Computed values

DFT-r2SCAN run on Mn2VGa [Fm-3m], (110) surface, ending in Mn2VGa over Mn2VGa finished: out-of-plane displacement of outer manganese atoms (positive away from the slab centre) = 0.03 Å, out-of-plane displacement of outer vanadium atoms (positive away from the slab centre) = -0.04 Å, out-of-plane displacement of outer gallium atoms (positive away from the slab centre) = -0.03 Å